orthorhombic AuPt(100) surface in Cmmm, #65, film thickness 5.6 Å; HSE06 hybrid DFT (remark: doubtful: it includes the strain energy of another functional's geometry); surface energy 1.8 J/m²
tetragonal ordered Mg0.5Zn0.5S in P-4m2, #115; r2SCAN meta-GGA; coefficient of thermal expansion (CTE) in the a direction at room temperature 7.1 ppm/°C; αb (300 K) 7.1 ppm/°C; coefficient of thermal expansion (CTE) in the c direction at room temperature 4.7 ppm/°C